Simulation summary

Sn2Ga (C2/m); r²SCAN; reflectance (450 nm): 84 %; reflectance (550 nm): 83 %; reflectance (633 nm): 81 %; reflectance (650 nm): 81 %
Zn3PdLa4 (P4/mmm); r²SCAN; reflectance (450 nm): 57 %; reflectance (550 nm): 57 %; reflectance (633 nm): 58 %; reflectance (650 nm): 58 %
Co2Zr5 (C2/c); r²SCAN; reflectance (450 nm): 54 %; reflectance (550 nm): 56 %; reflectance (633 nm): 57 %; reflectance (650 nm): 57 %
TiTa3W4 (Immm); r²SCAN; reflectance (450 nm): 51 %; reflectance (550 nm): 53 %; reflectance (633 nm): 55 %; reflectance (650 nm): 55 %
AlAuTi4C2 (P-6m2); r²SCAN; reflectance (450 nm): 46 %; reflectance (550 nm): 46 %; reflectance (633 nm): 45 %; reflectance (650 nm): 46 %
LaGa2 (I41/amd); r²SCAN; reflectance (450 nm): 47 %; reflectance (550 nm): 48 %; reflectance (633 nm): 47 %; reflectance (650 nm): 47 %
InNb4Ta3 (P4/mmm); r²SCAN; reflectance (450 nm): 46 %; reflectance (550 nm): 57 %; reflectance (633 nm): 60 %; reflectance (650 nm): 60 %
Sn4AuRh3Sr2 (P-4m2); r²SCAN; reflectance (450 nm): 47 %; reflectance (550 nm): 54 %; reflectance (633 nm): 59 %; reflectance (650 nm): 59 %
MgInGa2 (Pmmn); r²SCAN; reflectance (450 nm): 88 %; reflectance (550 nm): 87 %; reflectance (633 nm): 85 %; reflectance (650 nm): 85 %
GaCu4Zr (F-43m); r²SCAN; reflectance (450 nm): 62 %; reflectance (550 nm): 71 %; reflectance (633 nm): 72 %; reflectance (650 nm): 72 %
Zn5AuPt4 (P4/mmm); r²SCAN; reflectance (450 nm): 48 %; reflectance (550 nm): 58 %; reflectance (633 nm): 64 %; reflectance (650 nm): 64 %
Ti4Rh4Pt5 (I4/m); r²SCAN; reflectance (450 nm): 63 %; reflectance (550 nm): 59 %; reflectance (633 nm): 59 %; reflectance (650 nm): 59 %
ScP (P63/mmc); r²SCAN; reflectance (450 nm): 40 %; reflectance (550 nm): 40 %; reflectance (633 nm): 42 %; reflectance (650 nm): 42 %
Ga2Zn3Ag8 (C2/m); r²SCAN; reflectance (450 nm): 68 %; reflectance (550 nm): 72 %; reflectance (633 nm): 72 %; reflectance (650 nm): 72 %
Zn4RhZr5 (P4/mmm); r²SCAN; reflectance (450 nm): 52 %; reflectance (550 nm): 57 %; reflectance (633 nm): 57 %; reflectance (650 nm): 57 %
CuZr2N (Cmcm); r²SCAN; reflectance (450 nm): 46 %; reflectance (550 nm): 52 %; reflectance (633 nm): 56 %; reflectance (650 nm): 58 %
AgAsSeS (Pm); r²SCAN; reflectance (450 nm): 36 %; reflectance (550 nm): 41 %; reflectance (633 nm): 40 %; reflectance (650 nm): 40 %
Mg2Sc6CO (Fm-3m); r²SCAN; reflectance (450 nm): 44 %; reflectance (550 nm): 44 %; reflectance (633 nm): 46 %; reflectance (650 nm): 45 %
ZnIr4 (I4/m); r²SCAN; reflectance (450 nm): 72 %; reflectance (550 nm): 70 %; reflectance (633 nm): 70 %; reflectance (650 nm): 70 %
HfZr2Au (P4/mmm); r²SCAN; reflectance (450 nm): 53 %; reflectance (550 nm): 65 %; reflectance (633 nm): 65 %; reflectance (650 nm): 64 %
Sr2NiNbO6 (I4/m); r2SCAN+U; reflectance (450 nm): 16 %; reflectance (550 nm): 11 %; reflectance (633 nm): 14 %; reflectance (650 nm): 14 %
Ta4ScS8 (P6_3/mmc); r²SCAN; reflectance (450 nm): 33 %; reflectance (550 nm): 31 %; reflectance (633 nm): 37 %; reflectance (650 nm): 36 %
La3Ni8Cu (R3m); r²SCAN; reflectance (450 nm): 53 %; reflectance (550 nm): 55 %; reflectance (633 nm): 55 %; reflectance (650 nm): 56 %
PdRh2Cr (P4/mmm); r²SCAN; reflectance (450 nm): 66 %; reflectance (550 nm): 70 %; reflectance (633 nm): 73 %; reflectance (650 nm): 74 %
In9Zn2Ca3 (Immm); r²SCAN; reflectance (450 nm): 71 %; reflectance (550 nm): 68 %; reflectance (633 nm): 66 %; reflectance (650 nm): 66 %
Y3Mo2N6 (I4/mmm); r²SCAN; reflectance (450 nm): 35 %; reflectance (550 nm): 24 %; reflectance (633 nm): 19 %; reflectance (650 nm): 19 %
La2NiGa2 (C2/m); r²SCAN; reflectance (450 nm): 52 %; reflectance (550 nm): 51 %; reflectance (633 nm): 53 %; reflectance (650 nm): 52 %
In2Pd8Se (P4/mmm); r²SCAN; reflectance (450 nm): 58 %; reflectance (550 nm): 64 %; reflectance (633 nm): 66 %; reflectance (650 nm): 66 %
Er2Pd2Pb (P4/mbm); r²SCAN; reflectance (450 nm): 52 %; reflectance (550 nm): 51 %; reflectance (633 nm): 53 %; reflectance (650 nm): 53 %
In3SbTe2 (P-3m1); r2SCAN+rVV10; reflectance (450 nm): 60 %; reflectance (550 nm): 58 %; reflectance (633 nm): 50 %; reflectance (650 nm): 49 %
ZrIn2 (I41/amd); r²SCAN; reflectance (450 nm): 55 %; reflectance (550 nm): 55 %; reflectance (633 nm): 55 %; reflectance (650 nm): 55 %
Zn3Pd2Ca2 (C2/m); r²SCAN; reflectance (450 nm): 46 %; reflectance (550 nm): 64 %; reflectance (633 nm): 72 %; reflectance (650 nm): 74 %